Computed values

trigonal TlAgNpCl6 (P-31c); r²SCAN+rVV10; M_tot per f.u. 3.00 μ_B
monoclinic MnAl6Si4O19 (P2_1/m); r²SCAN+U; total spin moment 0.00 μB per formula unit
tetragonal Ba2MnReSb4 (I-4m2); DFT-PBE (remark: another spin order may be lower); magnetic moment per formula unit 2.63 μB
tetragonal Co4Pd (I4/m); r²SCAN+rVV10; magnetic moment 7.85 μB per formula unit
HfTiCl4 (P1); r²SCAN+D4; total spin moment 0.67 μB/formula unit
triclinic HfZr27Ti26C54 (P-1); DFT-r2SCAN; total spin moment 0.00 μB/formula unit
cubic LiGdCu4 (F-43m); DFT-r2SCAN; total magnetic moment 0.00 μB per formula unit
monoclinic LiSrFeF6 (P2_1/c); r²SCAN+U; total magnetic moment 0.00 μB per formula unit
Cs2CaSiO4 (I-4); DFT-r2SCAN; total spin moment per formula unit 0.00 μB
hexagonal VWSe2S2 (P-6m2); r²SCAN+rVV10 (remark: the magnetic order is undecided); M_tot per f.u. 0.99 μ_B
monoclinic BaGaH4 (C2/m); DFT-HSE06; net moment 0.00 μB/formula unit
tetragonal Be(NH2)2 (I-42d); optB86b-vdW; total magnetic moment per formula unit 0.00 μB
orthorhombic Ca4Ga3Si (Pmm2); DFT-r2SCAN; net magnetic moment 0.00 μB/formula unit
SrBiCuO2S (P4/nmm); optB86b-vdW; M_tot per f.u. 0.00 μ_B
orthorhombic SrLaTaO5 (Cmc2_1); r²SCAN+rVV10; total spin moment per formula unit 0.00 μB
hexagonal molybdenum(III) chloride (P6_3/mcm); r²SCAN+rVV10; total magnetic moment 3.0 μB per formula unit
tetragonal CaTiN2 (P4/nmm); DFT-HSE06; total spin moment per formula unit 0.00 μB
tetragonal SrCa2Ti2O7 (I4/mmm); DFT-r2SCAN; total spin moment per formula unit 0.00 μB
tetragonal LaEuVPO8 (I-4m2); DFT-PBEsol (remark: another spin order may be lower); total spin moment per formula unit 6.0 μB
rhombohedral Zr2FeNiSb2 (R3m); DFT-r2SCAN; magnetic moment 0.00 μB per formula unit
monoclinic KOsOCl4 (C2/m); r²SCAN+rVV10; net moment per formula unit 0.00 μB
B19 TiAu martensite; DFT-HSE06 (remark: other calculations of this phase find no net moment); net moment 1.33 μB/formula unit
Co2Pt3Ni (P-3m1); PBEsol+SOC; magnetic moment per formula unit 5.17 μB
K2ZrI6 (R-3); r²SCAN+rVV10; magnetic moment 0.00 μB/formula unit
tetragonal Fe5Pt4Ni (P4/mmm); rev-vdW-DF2 (remark: another spin order may be lower); net moment per formula unit 15.90 μB
monoclinic Na2SnSe3 (P2_1/c); DFT-PBEsol; net moment 0.00 μB/formula unit
triclinic Fe2AsF3 (P-1); r²SCAN+U; M_tot per f.u. 0.00 μ_B
monoclinic MnPtS4 (P2/m); DFT-r2SCAN (remark: another spin order may be lower); net magnetic moment 3.0 μB/formula unit
trigonal CaLa3Ni4 (P3m1); DFT-r2SCAN (remark: the magnetic order is undecided); magnetic moment 0.5 μB per formula unit
tetragonal Ru4FeAl3 (P4/mmm); MS-PBEl; net magnetic moment 0.00 μB/formula unit
orthorhombic Ni3Fe (Pmmn); PW91; total magnetic moment 4.51 μB per formula unit
tetragonal Ni2ScO4 (I4_1/a); DFT-r2SCAN; total spin moment 0.00 μB/formula unit